Crystal	Space group	Method	Result
BaFeMoP2	I-4m2, #119	r2SCAN	maximum ρλ over the transport axes 115 ×10⁻¹⁶ Ω m²; charge-current spin polarization Pj -11 %
CuSc3Zn2	Cmmm, #65	r2SCAN	maximum ρλ over the transport axes 10.8 ×10⁻¹⁶ Ω m²
Co2P2Y	P-3m1, #164	r2SCAN	maximum ρλ over the transport axes 13.4 ×10⁻¹⁶ Ω m²
IrNTi2	R-3m, #166	r2SCAN	maximum ρλ over the transport axes 19.3 ×10⁻¹⁶ Ω m²
InScY	P6_3/mmc, #194	r2SCAN	maximum ρλ over the transport axes 22.0 ×10⁻¹⁶ Ω m²; charge-current spin polarization Pj 42 %
Ca2MgPd3Sn4	P-4m2, #115	r2SCAN	maximum ρλ over the transport axes 19.8 ×10⁻¹⁶ Ω m²
YFeAl	Imma	r2SCAN	maximum ρλ over the transport axes 30.0 ×10⁻¹⁶ Ω m²
LaAs2	I41/amd	r2SCAN	maximum ρλ over the transport axes 213 ×10⁻¹⁶ Ω m²